{"formula": "Ca5Au2", "sg": "C2/c", "xc": "r2SCAN", "total magnetic moment per atom [Bohr magnetons per atom]": 0.00}
{"formula": "Rb2Li2SiO4", "sg": "P-1", "case": "Li vacancy, site 2i at 0.43 0.19 0.44", "xc": "r²SCAN with HSE06 band edges", "remark": "further charges may be stable", "transition level ε(0/-) measured from the VBM [eV]": 1.80, "transition level ε(0/-) measured down from the CBM [eV]": 3.93}
{"formula": "Fe (110) on a BeS (110) substrate", "xc": "r²SCAN+rVV10", "shortest interatomic distance across the interface [Å]": 2.32, "interface dipole barrier [eV]": 0.608}
{"formula": "Sr5(BO3)3Cl", "sg": "C222_1", "xc": "r2SCAN", "dimensionless Fröhlich coupling strength for electrons": 3.16, "Eb (electron polaron) [meV]": 158, "polaron effective mass m*p (electron) [m_0]": 1.1, "hole polaron coupling constant (Froehlich alpha)": 8.36, "mean energy of the longitudinal polar phonons [meV]": 48}
{"formula": "TaNb2Pd", "sg": "Cmmm", "xc": "r2SCAN", "ρλ product along the least favorable axis [×10⁻¹⁶ Ω m²]": 12.7}
{"formula": "Mg4TeSe2S", "sg": "P-4m2", "case": "tellurium vacancy", "xc": "DD-RSH-CAM", "remark": "further charges may be stable", "transition level ε(2+/0) measured from the VBM [eV]": 1.83, "transition level ε(2+/0) measured down from the CBM [eV]": 1.81, "transition level ε(0/-) measured from the VBM [eV]": 2.95, "transition level ε(0/-) measured down from the CBM [eV]": 0.69, "transition level ε(-/2-) measured from the VBM [eV]": 3.62, "transition level ε(-/2-) measured down from the CBM [eV]": 0.01}
{"formula": "In0.875Al0.125As–AlAs0.3125Sb0.6875 heterointerface, (001) orientation, at the in-plane lattice constant of GaSb", "xc": "HSE06 with spin–orbit coupling", "CBO (AlAs0.3125Sb0.6875 − In0.875Al0.125As) [eV]": 1.04, "VBO (In0.875Al0.125As − AlAs0.3125Sb0.6875) [eV]": -0.123, "computed Eg(In0.875Al0.125As) [eV]": 0.448, "computed Eg(AlAs0.3125Sb0.6875) [eV]": 1.37}
{"formula": "LaRh3", "sg": "P6_3/mmc", "xc": "r2SCAN", "width of the hyperbolic region [eV]": 0.00, "interband ε2 averaged over 800–2500 nm": 51}
{"formula": "CaZrSe2", "sg": "P6_3/mmc", "xc": "SevenNet-l3i5 (machine-learned potential)", "mean atomic volume [A^3/atom]": 23.0}
{"formula": "CaNi2AsN", "sg": "Cmcm", "xc": "r2SCAN", "3d-projected local density of states at the Fermi level per eV per calcium atom": 0.16, "3d-projected local density of states at the Fermi level per eV per nickel atom": 0.72, "4s-projected local density of states at the Fermi level per eV per arsenic atom": 0.033, "4p-projected local density of states at the Fermi level per eV per arsenic atom": 0.39, "2p-projected local density of states at the Fermi level per eV per nitrogen atom": 0.46}
{"formula": "Mg13Ga3", "sg": "Amm2", "xc": "r2SCAN", "bare intraband plasma frequency ħω_p [eV]": 4.50, "lowest principal unscreened plasma frequency [eV]": 4.33, "position of the lowest plasmon resonance [eV]": 11.80, "plasmonic figure of merit −ε′/ε″ at 633 nm": 2.0, "opaque-surface solar absorptance α_sol [%]": 14, "fraction of daylight transmitted by a 10-nm-thick film [%]": 18}
{"formula": "SrCa2US6", "sg": "R3", "xc": "r²SCAN+rVV10 shifted to the HSE06 gap", "ordinary refractive index at 589 nm": 2.53, "index of refraction for c-polarized light (589 nm)": 2.56}
{"formula": "ZnMn(CO3)2", "sg": "R-3", "xc": "r²SCAN+U", "distance to the convex hull [meV atom⁻¹]": 1, "ρ_calc [g/cc]": 4.06}
{"formula": "LiI (111) on an Y3TaO7 (110) substrate", "xc": "r²SCAN+rVV10", "work of separation [J/m2]": 0.866, "shortest interatomic distance across the interface [Å]": 1.80, "interface dipole barrier [eV]": -0.973}
{"formula": "YPt6Cu", "sg": "P4/mmm", "xc": "r2SCAN", "elastic stiffness C11 [GPa]": 269, "elastic stiffness C12 [GPa]": 179, "elastic stiffness C13 [GPa]": 176, "elastic stiffness C33 [GPa]": 279, "elastic stiffness C44 [GPa]": 90.1, "elastic stiffness C66 [GPa]": 79.6}
{"formula": "Fr3BrF2", "sg": "Immm", "xc": "r²SCAN+rVV10", "shortest Fr–F distance [Å]": 2.92, "shortest Fr–Br distance [Å]": 3.81}